First-principles data

monoclinic Ba3 O20 Si4 Te1 Zn6 [C2/m, No. 12], (010) surface plane, terminated by half a layer of O, with Si2O4 beneath, from the bulk band edges by hybrid DFT (HSE06) -> surface ionization energy 7.91 eV
ilmenite magnesium metastannate, (10-14) surface plane, terminated by half a layer of O, with 2 O and MgSn beneath, from the bulk band edges by DFT (r2SCAN) -> surface ionization energy 7.95 eV